{"compound": "Sn₄NiPd", "space_group": "P4/mmm", "method": "r2SCAN+rVV10", "unit cell volume [Å³]": 126.9, "number of formula units Z": 1}
{"compound": "Ca2YbBe3Si3", "space_group": "P-6m2", "method": "r2SCAN meta-GGA", "unit-cell volume [Å³]": 167.0, "number of formula units Z": 1}
{"compound": "Cr₂Mg₆S₉", "space_group": "P3̄1m", "method": "r2SCAN meta-GGA", "cell volume [Å³]": 300.9, "number of atoms in the cell": 17, "volume per atom [Å³]": 17.70}
{"compound": "Sn8S7Se", "space_group": "P2/m", "method": "vdW-DF-cx", "unit cell volume [Å³]": 397.9, "number of formula units Z": 1, "volume per atom [Å³]": 24.87}